Computed values

Within r2SCAN, cubic NbCsN2 [Fd-3m, cubic] is found to have a Pugh's ductility index (B/G) of 3.07, a longitudinal wave speed cL of 5.56 km s⁻¹, a transverse sound velocity of 2.65 km s⁻¹, an average sound velocity of 2.98 km s⁻¹, a Debye temperature θD of 317 K and a minimum lattice thermal conductivity of 0.77 W/mK.
hexagonal Pt3Pd2La [P6/mmm, hexagonal] was studied in r2SCAN (remark: metallic, and in good metals electrons carry most of the heat), where its Pugh's ductility index (B/G) equals 2.61, its longitudinal wave speed cL equals 4.35 km s⁻¹, its transverse sound velocity equals 2.19 km s⁻¹, its average sound velocity equals 2.45 km s⁻¹, its Debye temperature θD equals 276 K and its minimum lattice thermal conductivity equals 0.69 W/mK.
orthorhombic Ga4CuRhY2 [Amm2, orthorhombic] was studied in r2SCAN (remark: metallic, and in good metals electrons carry most of the heat), where its Pugh's ductility index (B/G) equals 1.90, its longitudinal wave speed cL equals 4.91 km s⁻¹, its transverse sound velocity equals 2.73 km s⁻¹, its average sound velocity equals 3.04 km s⁻¹, its Debye temperature θD equals 346 K and its minimum lattice thermal conductivity equals 0.85 W/mK.
rhombohedral SiP2Se6 [R3, rhombohedral] was studied in r2SCAN+rVV10, where its Pugh's ductility index (B/G) equals 1.50, its longitudinal wave speed cL equals 3.34 km s⁻¹, its transverse sound velocity equals 1.98 km s⁻¹, its average sound velocity equals 2.20 km s⁻¹, its Debye temperature θD equals 226 K and its minimum lattice thermal conductivity equals 0.48 W/mK.
Within r2SCAN+U, monoclinic Ta2CrO5N [P2_1, monoclinic] is found to have a Pugh's ductility index (B/G) of 2.01, a longitudinal wave speed cL of 6.73 km s⁻¹, a transverse sound velocity of 3.68 km s⁻¹, an average sound velocity of 4.11 km s⁻¹, a Debye temperature θD of 546 K and a minimum lattice thermal conductivity of 1.6 W/mK.
BeSnN2 [I-42d] was studied in r2SCAN, where its Pugh's ductility index (B/G) equals 1.68, its longitudinal wave speed cL equals 7.19 km s⁻¹, its transverse sound velocity equals 4.14 km s⁻¹, its average sound velocity equals 4.60 km s⁻¹, its Debye temperature θD equals 616 K and its minimum lattice thermal conductivity equals 1.7 W/mK.
monoclinic AuLa6As5 [C2/m, monoclinic] was studied in r2SCAN+rVV10 (remark: metallic, and in good metals electrons carry most of the heat), where its Pugh's ductility index (B/G) equals 1.97, its longitudinal wave speed cL equals 4.20 km s⁻¹, its transverse sound velocity equals 2.31 km s⁻¹, its average sound velocity equals 2.58 km s⁻¹, its Debye temperature θD equals 248 K and its minimum lattice thermal conductivity equals 0.52 W/mK.
BaMo6Te3S3 [P-6] was studied in r2SCAN+rVV10, where its Pugh's ductility index (B/G) equals 1.58, its longitudinal wave speed cL equals 3.74 km s⁻¹, its transverse sound velocity equals 2.19 km s⁻¹, its average sound velocity equals 2.43 km s⁻¹, its Debye temperature θD equals 248 K and its minimum lattice thermal conductivity equals 0.53 W/mK.
Within r2SCAN, cubic GaMgYLa [F-43m, cubic] (remark: metallic, and in good metals electrons carry most of the heat) is found to have a Pugh's ductility index (B/G) of 1.59, a longitudinal wave speed cL of 4.27 km s⁻¹, a transverse sound velocity of 2.50 km s⁻¹, an average sound velocity of 2.77 km s⁻¹, a Debye temperature θD of 276 K and a minimum lattice thermal conductivity of 0.58 W/mK.
Within r2SCAN, tetragonal Ni2CoV3 [P4/mmm, tetragonal] (remark: metallic, and in good metals electrons carry most of the heat) is found to have a Pugh's ductility index (B/G) of 2.64, a longitudinal wave speed cL of 6.30 km s⁻¹, a transverse sound velocity of 3.16 km s⁻¹, an average sound velocity of 3.55 km s⁻¹, a Debye temperature θD of 466 K and a minimum lattice thermal conductivity of 1.4 W/mK.
Ca5CuAg4 [P4/mmm] was studied in r2SCAN (remark: metallic, and in good metals electrons carry most of the heat), where its Pugh's ductility index (B/G) equals 2.50, its longitudinal wave speed cL equals 3.63 km s⁻¹, its transverse sound velocity equals 1.86 km s⁻¹, its average sound velocity equals 2.08 km s⁻¹, its Debye temperature θD equals 213 K and its minimum lattice thermal conductivity equals 0.49 W/mK.
Within r2SCAN, cubic YNaK2F6 [Fm-3m, cubic] is found to have a Pugh's ductility index (B/G) of 1.99, a longitudinal wave speed cL of 4.81 km s⁻¹, a transverse sound velocity of 2.64 km s⁻¹, an average sound velocity of 2.94 km s⁻¹, a Debye temperature θD of 343 K and a minimum lattice thermal conductivity of 0.86 W/mK.
rhombohedral MnNa2Cl6 [R-3, rhombohedral] was studied in r2SCAN+U+rVV10, where its Pugh's ductility index (B/G) equals 1.76, its longitudinal wave speed cL equals 3.55 km s⁻¹, its transverse sound velocity equals 2.02 km s⁻¹, its average sound velocity equals 2.24 km s⁻¹, its Debye temperature θD equals 236 K and its minimum lattice thermal conductivity equals 0.53 W/mK.
orthorhombic VMgB14 [Imma, orthorhombic] was studied in r2SCAN (remark: metallic, and in good metals electrons carry most of the heat), where its Pugh's ductility index (B/G) equals 1.11, its longitudinal wave speed cL equals 12.2 km s⁻¹, its transverse sound velocity equals 7.79 km s⁻¹, its average sound velocity equals 8.56 km s⁻¹, its Debye temperature θD equals 1288 K and its minimum lattice thermal conductivity equals 3.9 W/mK.
Ca3Au2In [P4/mmm] was studied in r2SCAN (remark: metallic, and in good metals electrons carry most of the heat), where its Pugh's ductility index (B/G) equals 1.92, its longitudinal wave speed cL equals 3.44 km s⁻¹, its transverse sound velocity equals 1.91 km s⁻¹, its average sound velocity equals 2.12 km s⁻¹, its Debye temperature θD equals 216 K and its minimum lattice thermal conductivity equals 0.47 W/mK.
Within r2SCAN, tetragonal RhMoNbTa [P4mm, tetragonal] (remark: metallic, and in good metals electrons carry most of the heat) is found to have a Pugh's ductility index (B/G) of 2.92, a longitudinal wave speed cL of 5.35 km s⁻¹, a transverse sound velocity of 2.59 km s⁻¹, an average sound velocity of 2.92 km s⁻¹, a Debye temperature θD of 342 K and a minimum lattice thermal conductivity of 0.91 W/mK.
Within r2SCAN, MgGa4Al4 [I4/mmm] (remark: metallic, and in good metals electrons carry most of the heat) is found to have a Pugh's ductility index (B/G) of 3.77, a longitudinal wave speed cL of 4.56 km s⁻¹, a transverse sound velocity of 2.02 km s⁻¹, an average sound velocity of 2.28 km s⁻¹, a Debye temperature θD of 264 K and a minimum lattice thermal conductivity of 0.72 W/mK.
Within r2SCAN, cubic Hg3NaCs4F12 [Im-3m, cubic] (remark: metallic, and in good metals electrons carry most of the heat) is found to have a Pugh's ductility index (B/G) of 2.59, a longitudinal wave speed cL of 3.36 km s⁻¹, a transverse sound velocity of 1.69 km s⁻¹, an average sound velocity of 1.90 km s⁻¹, a Debye temperature θD of 213 K and a minimum lattice thermal conductivity of 0.53 W/mK.
monoclinic CoV2O10P2 [P2_1/c, monoclinic] was studied in r2SCAN+U, where its Pugh's ductility index (B/G) equals 1.86, its longitudinal wave speed cL equals 7.02 km s⁻¹, its transverse sound velocity equals 3.93 km s⁻¹, its average sound velocity equals 4.38 km s⁻¹, its Debye temperature θD equals 579 K and its minimum lattice thermal conductivity equals 1.6 W/mK.
Within r2SCAN, Ag2Mg2AsO6 [C2/m] (remark: metallic, and in good metals electrons carry most of the heat) is found to have a Pugh's ductility index (B/G) of 2.24, a longitudinal wave speed cL of 5.06 km s⁻¹, a transverse sound velocity of 2.68 km s⁻¹, an average sound velocity of 2.99 km s⁻¹, a Debye temperature θD of 387 K and a minimum lattice thermal conductivity of 1.1 W/mK.
monoclinic CaBa2As2 [P2_1/c, monoclinic] was studied in r2SCAN+rVV10, where its Pugh's ductility index (B/G) equals 2.47, its longitudinal wave speed cL equals 3.42 km s⁻¹, its transverse sound velocity equals 1.76 km s⁻¹, its average sound velocity equals 1.97 km s⁻¹, its Debye temperature θD equals 179 K and its minimum lattice thermal conductivity equals 0.36 W/mK.
trigonal InPt2Te3 [P-3m1, trigonal] was studied in r2SCAN+rVV10 (remark: metallic, and in good metals electrons carry most of the heat), where its Pugh's ductility index (B/G) equals 1.94, its longitudinal wave speed cL equals 3.09 km s⁻¹, its transverse sound velocity equals 1.71 km s⁻¹, its average sound velocity equals 1.90 km s⁻¹, its Debye temperature θD equals 194 K and its minimum lattice thermal conductivity equals 0.43 W/mK.
Within r2SCAN+U+rVV10, tetragonal MnRb2Cl4 [I4/mmm, tetragonal] is found to have a Pugh's ductility index (B/G) of 2.36, a longitudinal wave speed cL of 3.63 km s⁻¹, a transverse sound velocity of 1.89 km s⁻¹, an average sound velocity of 2.11 km s⁻¹, a Debye temperature θD of 205 K and a minimum lattice thermal conductivity of 0.44 W/mK.
Within r2SCAN, rhombohedral Al3PtZr2 [R-3m, rhombohedral] (remark: metallic, and in good metals electrons carry most of the heat) is found to have a Pugh's ductility index (B/G) of 1.56, a longitudinal wave speed cL of 6.07 km s⁻¹, a transverse sound velocity of 3.57 km s⁻¹, an average sound velocity of 3.96 km s⁻¹, a Debye temperature θD of 456 K and a minimum lattice thermal conductivity of 1.1 W/mK.